DFT results

tetragonal ZrCu2Sb2O4Se2 (I4/mmm, no. 139)
functional: r2SCAN
remark: has imaginary modes; without LO-TO splitting
highest zone-center phonon frequency: 580 cm⁻¹

orthorhombic magnesium diselenite (Pbcn, no. 60)
functional: r2SCAN
shear modulus: 38 GPa
Young's modulus: 96 GPa

V4O7 (P-1)
functional: r²SCAN+D3
formation energy: -2.7 eV per atom
experimental value: formation enthalpy -635 kcal/mol (298 K)

C11H6ClO3P (P-1), at 3 GPa
functional: HSE06+D3(BJ)
computed band gap: 3.1 eV

tetragonal InNa4Br5 (I4/m, no. 87), (0 0 1) slab, 12.2 Å film
functional: r2SCAN
surface ionization energy: 5.3 eV

orthorhombic PbZrO3(100) covered by bcc Nb(110)
functional: r²SCAN+rVV10 with HSE06 band edges
remark: this method failed a lab check: a barrier's change between two metals on one substrate
electron barrier: 1.60 eV
hole barrier: 1.94 eV

cubic Pt3NiSi8 (Pm-3m, no. 221)
functional: r²SCAN+rVV10
volume: 15 Å³ per atom

tetragonal ZnAg2SiTe4 (I-4, no. 82)
functional: r²SCAN+rVV10
electron density of states mass: 0.14 m_e
effective density of conduction states at 300 K: 1.2e+18 per cm³
distance to the next conduction band: 0.73 eV
hole mass: 0.48 m_e
hole density of states mass: 0.54 m_e
effective density of valence states at 300 K: 1e+19 per cm³

Zr4NiPd (P4/mcc)
functional: r2SCAN
plasma frequency: 2.54 eV
rms Fermi velocity: 2.14 ×10⁵ m/s
resistivity times mean free path: 17.9 ×10⁻¹⁶ Ω m²
lowest plasma frequency: 2.52 eV
highest plasma frequency: 2.59 eV
resistivity times mean free path along best axis: 16.3 ×10⁻¹⁶ Ω m²

scheelite-type lead(II) molybdate
functional: AM05
bulk modulus: 69 GPa
experimental value: bulk modulus 72 GPa

monoclinic AuYSrSe3 (P21/m, no. 11), conduction-band electrons
functional: HSE06+SOC
Seebeck coefficient at 900 K (doping 1e+18 per cm³): -505 μV/K
Seebeck coefficient at 900 K (doping 1e+19 per cm³): -368 μV/K
Seebeck coefficient at 900 K (doping 1e+20 per cm³): -176 μV/K

cubic tin(IV) sulfide (Fd-3m, no. 227), tin on the sulfur site (Sn_S)
functional: r²SCAN with HSE06 band edges
remark: further charges may be stable
transition level above valence band (+4/+2): 1.27 eV
transition level below conduction band (+4/+2): 0.80 eV
transition level above valence band (+2/0): 1.72 eV
transition level below conduction band (+2/0): 0.35 eV
transition level above valence band (0/-2): 2.06 eV
transition level below conduction band (0/-2): 0.01 eV

C4H14Br2N2 (P21/c)
functional: r²SCAN+rVV10 shifted to the HSE06 gap
refractive index at long wavelengths: 1.65
electronic permittivity: 2.73
refractive index at 589 nm: 1.67
birefringence at long wavelengths: 0.021
birefringence at 589 nm: 0.022
Abbe number: 45

Ho2Ni2Al (Immm)
functional: r2SCAN
interband ε2 (3 eV): 12
interband ε2 (5 eV): 5.9

VSi4C5 (I-4), double counting: fixed, bands: pbesol, kelvin: 600
functional: PBEsol+DMFT at 600 K with a fixed double counting, paramagnetic
paramagnet's gap by DMFT: 0.0 eV
mass enhancement by DMFT: 1.90
electronic heat capacity coefficient γ by DMFT, per formula unit: 24.8 mJ/(mol K²)
paramagnet's largest lasting local moment along one axis by DMFT: 0.85 μB
largest instantaneous local moment along one axis by DMFT: 1.82 μB

Ga2AlAsSe3 (Cm)
functional: r²SCAN+rVV10
bulk modulus: 47 GPa